At the PBE0 level, the H_{i}–B_{Si} pair in sinoite (disilicon dinitride oxide) shows an E_bind for B_{Si}^0 + H_{i}^+ -> (B_{Si}–H_{i})^+ (positive if bound) of 0.62 eV and an E_bind for B_{Si}^- + H_{i}^+ -> (B_{Si}–H_{i})^0 (positive if bound) of 1.57 eV.